Calculated properties

Bi2ThO4F2 in C2/m / DFT-r2SCAN / volume of the conventional unit cell (18 atoms) 279.4 Å³
tetragonal CaMnRuSi2 in I-4m2, no. 119 / PET-OMat-S (machine-learned potential) / volume of the conventional unit cell 167.2 Å³ / number of atoms in the cell 10
orthorhombic CrSBr (chromium sulfide bromide) in Pmmn, no. 59 / r2SCAN+rVV10 / volume of the conventional unit cell (6 atoms) 132.9 Å³
hexagonal Mn5Rh in P-62m, no. 189 / DFT-r2SCAN / volume of the conventional unit cell (Z = 1) 65.83 Å³ / volume per atom 10.97 Å³